First-principles data

Crystal & Space group & Functional & Remark & Result & observed \\
\hline
monoclinic LiB$_3$O$_5$ (lithium triborate) & No. 5 & r2SCAN & - & theoretical density 2.35 g/cm^3; atomization energy per atom 6.35 eV per atom & LiB3O5 (orthorhombic, Pna21): density 2.48 g/cm³ \\
hexagonal Hf3 N4 Zr1 & No. 187 & PET-OMAD-S (machine-learned potential) & - & incompressibility 241 GPa & - \\
orthorhombic LaTaO$_4$ (lanthanum tantalate) & No. 36 & r²SCAN, of the electrons alone, at long wavelengths & - & n 2.166; Δn 0.066 & - \\
hexagonal tungsten carbide & - & PBE & without LO-TO splitting & highest Γ-point phonon frequency 602 1/cm & - \\
AgAl & P63/mmc & r2SCAN & - & density of states N(E) averaged over approximately E$_F$ ± 0.2 eV 0.310 states/eV per atom; avg. Fermi velocity v$_F$ 8.578 10⁵ m/s; Voigt–Reuss–Hill shear modulus 33.27 GPa; Young's modulus E in the Hill approximation 90.05 GPa; C$_{11}$ 139.5 GPa; C$_{12}$ 93.11 GPa & - \\
tetragonal Ba1 Cr2 H4 O1 & No. 107 & r2SCAN & - & theoretical density 4.04 g/cm^3; atomization energy per atom 3.25 eV per atom & - \\
PbZrBr2 & P-3m1 & r²SCAN+rVV10, for the best-conducting or the mean polarisation & - & threshold energy for interband transitions to give ε″ = 1 (most conductive or averaged polarisation) 0.58 eV; E$_{pl}$ of the lowest plasmon mode (best-conducting or average polarization) 1.34 eV & - \\
tetragonal Nb1 Ru3 Ti2 & No. 123 & PET-OMAD-S (machine-learned potential) & - & incompressibility 217 GPa & - \\